We ran r2SCAN meta-GGA on trigonal HfNb3Ga2C2 (hafnium niobium gallium carbide) (space group P3m1, No. 156) and found that its CIELAB lightness L* is 75, its a* is 0.00, its b* is -2 and its C*ab is 2.
We ran r²SCAN with HSE06 band edges on interstitial N in antiperovskite Ca3BiN (space group Pm-3m) (in the growth that favours it most) and found that its E_f(q = +2, EF = E_VBM) is 2.47 eV, its E_f(q = +1, EF = E_VBM) is 1.85 eV, its E_f(q = 0, EF = E_VBM) is 2.21 eV and its E_f(q = -1, EF = E_VBM) is 2.78 eV.
When hexagonal Hf(0001)/fcc Al(111) is calculated with r²SCAN+rVV10, the ideal work of separation (W_sep) is 3.36 J m-2, the minimum interfacial distance is 2.72 Å and the work function difference (film minus the substrate) is 0.51 eV.
When Ag2SbBr5 (space group Cm) is calculated with r²SCAN+rVV10, the V/N is 31.3 Å^3/atom.